InSe3 [P1] | r²SCAN+SOC (remark: The undoped crystal's own electrons and holes change the coefficient by 10 μV/K or more up to 10¹⁹ per cm³ at 900 K, and the second set's often at heavier doping and lower temperature too. Those values, of which some even have their sign reversed, hang on the gap, and on giving electrons and holes the same relaxation time. r2SCAN usually makes a gap too narrow. HSE06 gives these bands a gap of 1.38 eV) | S_undoped(600 K): -511 uV/K | S_undoped(900 K): -358 uV/K
MoSe2Te4W2 [P3m1] | r²SCAN+SOC (remark: The undoped crystal's own electrons and holes change the coefficient by 10 μV/K or more up to 10¹⁸ per cm³ at 300 K, up to 10¹⁹ at 600 K and up to 10²⁰ at 900 K, and the second set's often at heavier doping and lower temperature too. Those values, of which some even have their sign reversed, hang on the gap, and on giving electrons and holes the same relaxation time. r2SCAN usually makes a gap too narrow. HSE06 gives these bands a gap of 0.38 eV) | thermopower S (undoped, a direction, 300 K): -87 uV/K | thermopower S (undoped, a direction, 600 K): -90 uV/K | thermopower S (undoped, a direction, 900 K): -98 uV/K
AuKO2 [Pmmm] | r²SCAN+SOC | S_undoped(900 K): -384 uV/K
Bi3InS6 [R3m] | r²SCAN+SOC (remark: The undoped crystal's own electrons and holes change the coefficient by 10 μV/K or more up to 10¹⁸ per cm³ at 600 K and up to 10¹⁹ at 900 K, and the second set's often at heavier doping and lower temperature too. Those values, of which some even have their sign reversed, hang on the gap, and on giving electrons and holes the same relaxation time. r2SCAN usually makes a gap too narrow. HSE06 gives these bands a gap of 0.81 eV) | thermopower S (undoped, a direction, 300 K): -676 uV/K | thermopower S (undoped, a direction, 600 K): -373 uV/K | thermopower S (undoped, a direction, 900 K): -276 uV/K
Ag2In2SSe3 [C2] | HSE06+SOC | S_undoped(600 K): -703 uV/K | S_undoped(900 K): -486 uV/K
WMo2Te2Se4 [P3m1] | r²SCAN+SOC (remark: The undoped crystal's own electrons and holes change the coefficient by 10 μV/K or more up to 10¹⁹ per cm³ at 600 K and up to 10²⁰ at 900 K, and the second set's often at heavier doping and lower temperature too. Those values, of which some even have their sign reversed, hang on the gap, and on giving electrons and holes the same relaxation time. r2SCAN usually makes a gap too narrow. HSE06 gives these bands a gap of 0.69 eV) | thermopower S (undoped, a direction, 300 K): -244 uV/K | thermopower S (undoped, a direction, 600 K): -160 uV/K | thermopower S (undoped, a direction, 900 K): -139 uV/K
S2Sn [R-3m] | r²SCAN+SOC | thermopower S (undoped, a direction, 900 K): -685 uV/K | thermoelectric power of the undoped crystal parallel to the c axis at 900 K: 662 uV/K
Cu2S2Se2SnZn [Fmm2] | r²SCAN+SOC (remark: The undoped crystal's own electrons and holes change the coefficient by 10 μV/K or more up to 10¹⁸ per cm³ at 300 K, up to 10¹⁹ at 600 K and up to 10²⁰ at 900 K, and the second set's often at heavier doping and lower temperature too. Those values, of which some even have their sign reversed, hang on the gap, and on giving electrons and holes the same relaxation time. r2SCAN usually makes a gap too narrow. HSE06 gives these bands a gap of 0.82 eV) | thermopower S (undoped, a direction, 300 K): -67 uV/K | thermopower S (undoped, a direction, 600 K): -34 uV/K | thermopower S (undoped, a direction, 900 K): -29 uV/K | thermopower S (undoped, b direction, 300 K): -260 uV/K | thermopower S (undoped, b direction, 600 K): -145 uV/K | thermopower S (undoped, b direction, 900 K): -128 uV/K
As3Cd2Ge2P [C2] | r²SCAN+SOC (remark: The undoped crystal's own electrons and holes change the coefficient by 10 μV/K or more up to 10¹⁸ per cm³ at 600 K and up to 10¹⁹ at 900 K, and the second set's often at heavier doping and lower temperature too. Those values hang on the gap, and on giving electrons and holes the same relaxation time. r2SCAN usually makes a gap too narrow. HSE06 gives these bands a gap of 0.83 eV) | intrinsic Seebeck coefficient along the direction of highest electrical conductivity at 300 K: -338 uV/K | intrinsic Seebeck coefficient along the direction of highest electrical conductivity at 600 K: -242 uV/K | intrinsic Seebeck coefficient along the direction of highest electrical conductivity at 900 K: -173 uV/K | intrinsic Seebeck coefficient along the second most conductive axis at 300 K: -558 uV/K | intrinsic Seebeck coefficient along the second most conductive axis at 600 K: -270 uV/K | intrinsic Seebeck coefficient along the second most conductive axis at 900 K: -175 uV/K
Hf2ZrNiPd3As4 [Pm] | HSE06+SOC | Seebeck coefficient α without doping (third most conductive axis, T = 300 K): 11 uV/K | Seebeck coefficient α without doping (third most conductive axis, T = 600 K): 18 uV/K | Seebeck coefficient α without doping (third most conductive axis, T = 900 K): 2 uV/K
wurtzite ZnO [P63mc] | r²SCAN+SOC (remark: The undoped crystal's own electrons and holes change the coefficient by 10 μV/K or more up to 10¹⁸ per cm³ at 900 K, and the second set's often at heavier doping and lower temperature too. Those values hang on the gap, and on giving electrons and holes the same relaxation time. r2SCAN usually makes a gap too narrow. HSE06 gives these bands a gap of 2.52 eV) | thermopower S (undoped, a direction, 900 K): -532 uV/K | thermoelectric power of the undoped crystal parallel to the c axis at 900 K: -569 uV/K
As4Cd2Ge [Pnma] | r²SCAN+SOC (remark: The undoped crystal's own electrons and holes change the coefficient by 10 μV/K or more up to 10¹⁸ per cm³ at 600 K and up to 10¹⁹ at 900 K, and the second set's often at heavier doping and lower temperature too. Those values, of which some even have their sign reversed, hang on the gap, and on giving electrons and holes the same relaxation time. r2SCAN usually makes a gap too narrow. HSE06 gives these bands a gap of 0.66 eV) | thermopower S (undoped, a direction, 300 K): -428 uV/K | thermopower S (undoped, a direction, 600 K): -115 uV/K | thermopower S (undoped, a direction, 900 K): 23 uV/K | thermopower S (undoped, b direction, 300 K): -333 uV/K | thermopower S (undoped, b direction, 600 K): -243 uV/K | thermopower S (undoped, b direction, 900 K): -217 uV/K
Au7Rb3 [Cmmm] | r²SCAN+SOC (remark: The undoped crystal's own electrons and holes change the coefficient by 10 μV/K or more up to 10²¹ per cm³ at 300 K, up to 10²¹ at 600 K and up to 10²¹ at 900 K, and the second set's often at heavier doping and lower temperature too. Those values, of which some even have their sign reversed, hang on the overlap, and on giving electrons and holes the same relaxation time. r2SCAN can close a real gap. HSE06 gives these bands no gap) | S_undoped(300 K): -2 uV/K | S_undoped(600 K): -3 uV/K | S_undoped(900 K): -2 uV/K
delafossite CuO2Rh | r²SCAN+SOC (remark: The undoped crystal's own electrons and holes change the coefficient by 10 μV/K or more up to 10¹⁹ per cm³ at 900 K, and the second set's often at heavier doping and lower temperature too. Those values, of which some even have their sign reversed, hang on the gap, and on giving electrons and holes the same relaxation time. r2SCAN usually makes a gap too narrow. HSE06 gives these bands a gap of 2.26 eV) | S_undoped(600 K): -548 uV/K | S_undoped(900 K): -390 uV/K
AlGeTe3 [P-31m] | r²SCAN+SOC (remark: The undoped crystal's own electrons and holes change the coefficient by 10 μV/K or more up to 10¹⁸ per cm³ at 900 K, and the second set's often at heavier doping and lower temperature too. Those values hang on the gap, and on giving electrons and holes the same relaxation time. r2SCAN usually makes a gap too narrow. HSE06 gives these bands a gap of 1.39 eV) | S_undoped(600 K): -75 uV/K | S_undoped(900 K): -161 uV/K
AgCuS [Pnma] | r²SCAN+SOC (remark: The undoped crystal's own electrons and holes change the coefficient by 10 μV/K or more up to 10¹⁸ per cm³ at 600 K and up to 10¹⁹ at 900 K, and the second set's often at heavier doping and lower temperature too. Those values, of which some even have their sign reversed, hang on the gap, and on giving electrons and holes the same relaxation time. r2SCAN usually makes a gap too narrow) | S_undoped(300 K): 284 uV/K | S_undoped(600 K): -34 uV/K | S_undoped(900 K): -74 uV/K
HfTe5 [Cmcm] | HSE06+SOC | thermoelectric power of the undoped crystal parallel to the c axis at 300 K: -118 uV/K | thermoelectric power of the undoped crystal parallel to the c axis at 600 K: -135 uV/K | thermoelectric power of the undoped crystal parallel to the c axis at 900 K: -125 uV/K
Nb2Se9 [P-1] | r²SCAN+SOC (remark: The undoped crystal's own electrons and holes change the coefficient by 10 μV/K or more up to 10¹⁸ per cm³ at 600 K and up to 10¹⁹ at 900 K, and the second set's often at heavier doping and lower temperature too. Those values, of which some even have their sign reversed, hang on the gap, and on giving electrons and holes the same relaxation time. r2SCAN usually makes a gap too narrow. HSE06 gives these bands a gap of 1.48 eV) | intrinsic Seebeck coefficient along the direction of highest electrical conductivity at 600 K: -782 uV/K | intrinsic Seebeck coefficient along the direction of highest electrical conductivity at 900 K: -559 uV/K | intrinsic Seebeck coefficient along the second most conductive axis at 600 K: 1 uV/K | intrinsic Seebeck coefficient along the second most conductive axis at 900 K: 10 uV/K | Seebeck coefficient α without doping (third most conductive axis, T = 600 K): -73 uV/K | Seebeck coefficient α without doping (third most conductive axis, T = 900 K): -58 uV/K
KNbS2 [P6_3/mmc] | HSE06+SOC | thermopower S (undoped, a direction, 900 K): -60 uV/K
AgHgSbSe2 [P2_1/m] | HSE06+SOC | S_undoped(600 K): -82 uV/K | S_undoped(900 K): -77 uV/K
CuIn3Sb2Te2 [P-4m2] | r²SCAN+SOC (remark: The undoped crystal's own electrons and holes change the coefficient by 10 μV/K or more up to 10¹⁹ per cm³ at 300 K, up to 10¹⁹ at 600 K and up to 10²⁰ at 900 K, and the second set's often at heavier doping and lower temperature too. Those values, of which some even have their sign reversed, hang on the gap, and on giving electrons and holes the same relaxation time. r2SCAN usually makes a gap too narrow) | thermopower S (undoped, a direction, 600 K): -82 uV/K | thermopower S (undoped, a direction, 900 K): -111 uV/K | thermoelectric power of the undoped crystal parallel to the c axis at 600 K: -78 uV/K | thermoelectric power of the undoped crystal parallel to the c axis at 900 K: -104 uV/K
TaAs2 [C2/m] | HSE06+SOC | Seebeck coefficient α without doping (third most conductive axis, T = 300 K): 85 uV/K | Seebeck coefficient α without doping (third most conductive axis, T = 600 K): 53 uV/K | Seebeck coefficient α without doping (third most conductive axis, T = 900 K): 37 uV/K
Cu2ZnSnSeS3 [P1] | r²SCAN+SOC (remark: The undoped crystal's own electrons and holes change the coefficient by 10 μV/K or more up to 10¹⁹ per cm³ at 600 K and up to 10¹⁹ at 900 K, and the second set's often at heavier doping and lower temperature too. Those values, of which some even have their sign reversed, hang on the gap, and on giving electrons and holes the same relaxation time. r2SCAN usually makes a gap too narrow. HSE06 gives these bands a gap of 1.16 eV) | Seebeck coefficient α without doping (third most conductive axis, T = 300 K): -560 uV/K | Seebeck coefficient α without doping (third most conductive axis, T = 600 K): -244 uV/K | Seebeck coefficient α without doping (third most conductive axis, T = 900 K): -145 uV/K
S2Sb [C2/m] | HSE06+SOC | intrinsic Seebeck coefficient along the direction of highest electrical conductivity at 900 K: -161 uV/K | intrinsic Seebeck coefficient along the second most conductive axis at 900 K: 460 uV/K | Seebeck coefficient α without doping (third most conductive axis, T = 900 K): -260 uV/K